formula; space group; theory; result
Cu6GaGe; No. 123; DFT-r2SCAN; "unit cell volume 97.92 Å³; number of atoms in the cell 8; volume per atom 12.24 Å³"
CsNH2SO3; Pnma; DFT-r2SCAN; "cell volume V 481.6 Å³; number of formula units Z 4; volume per atom 15.05 Å³"
VPO5; No. 129; rVV10; unit cell volume (14 atoms) 163.3 Å³
Cu3Au3Si; R-3m; DFT-r2SCAN; cell volume (hexagonal axes, Z = 3) 309.1 Å³
TaMoC2; P4/mmm; MACE-MPA-0 (machine-learned potential); unit-cell volume (Z = 1) 43.48 Å³
TaNbN2; Amm2; DFT-PBE; "cell volume 174.4 Å³; number of formula units Z 4; volume per atom 10.90 Å³"
Sc2Ru; No. 139; DFT-r2SCAN; "volume of the conventional unit cell 119.0 Å³; number of formula units Z 2; volume per atom 19.84 Å³"
CdSn2S3; No. 65; rev-vdW-DF2; "unit cell volume 555.1 Å³; number of atoms in the cell 24"
VO2F; Pna21; DFT-r2SCAN; "volume of the conventional unit cell 196.3 Å³; number of formula units Z 4; volume per atom 12.27 Å³"
W3Re; No. 71; EAM (force field); "conventional cell volume 121.1 Å³; number of atoms in the cell 8"
Pd; Fm-3m; MACE-MPA-0 (machine-learned potential); "volume of the unit cell (4 atoms) 62.08 Å³; volume per atom 15.52 Å³"
ScPt2Al; Fm-3m; DFT-r2SCAN; cell volume V (16 atoms) 256.2 Å³
Mg2CuAl; No. 63; DFT-r2SCAN; unit cell volume (Z = 4) 276.3 Å³
LiCuSc2Se4; No. 121; sX-LDA; unit cell volume (Z = 2) 391.1 Å³
KLaZrSnO6; I-4; DFT-r2SCAN; "conventional cell volume 271.9 Å³; number of formula units Z 2"
BaAl2TiO6; No. 155; DFT-PBE; unit cell volume (hexagonal axes, Z = 3) 335.8 Å³
Ba2CaIn2O6; No. 139; DFT-HSE06; "cell volume V 350.5 Å³; number of atoms in the cell 22; volume per atom 15.93 Å³"
SnPbSi3Ge5; No. 8; DFT-PBE; unit cell volume (20 atoms) 506.7 Å³
PbGe7; No. 25; DFT-PBE; unit cell volume (Z = 1) 208.5 Å³
La2MgSnO6; No. 14; DFT-r2SCAN; "conventional cell volume 259.6 Å³; number of formula units Z 2"
LiInSn2; P212121; DFT-r2SCAN; "unit cell volume 469.8 Å³; number of formula units Z 4"
K2SrCdF6; No. 14; DFT-r2SCAN; "cell volume 350.0 Å³; number of atoms in the cell 20"
SrP2PtO6; R-3m; DFT-r2SCAN; conventional cell volume (hexagonal axes, Z = 3) 383.0 Å³
tetragonal ZrO2; -; DFT-PBEsol; "volume of the unit cell 66.52 Å³; number of atoms in the cell 6"
ordered HgS0.5Se0.5; No. 186; DFT-PBEsol; "cell volume V (8 atoms) 218.5 Å³; volume per atom 27.32 Å³"
MnVO2; No. 166; r2SCAN+U; conventional cell volume (hexagonal axes, Z = 3) 126.0 Å³
HgZnSn2Sb4; No. 82; PET-OMat-S (machine-learned potential); "unit cell volume 552.9 Å³; number of formula units Z 2"
Ti5B6; No. 65; DFT-r2SCAN; "unit-cell volume 220.2 Å³; number of formula units Z 2; volume per atom 10.01 Å³"
LiAg3H4F8; No. 166; PET-MAD-S 1.6 (machine-learned potential); "unit cell volume (hexagonal axes, Z = 3) 596.7 Å³; volume per atom 12.43 Å³"
In4AlP4Sb; Cm; DFT-PBEsol; "cell volume 520.7 Å³; number of atoms in the cell 20; volume per atom 26.03 Å³"
Ta3Nb3Ru2; No. 71; DFT-r2SCAN; "unit cell volume 269.3 Å³; number of formula units Z 2"
Ga2Sc3N5; No. 12; DFT-r2SCAN; "volume of the conventional unit cell 212.7 Å³; number of formula units Z 2"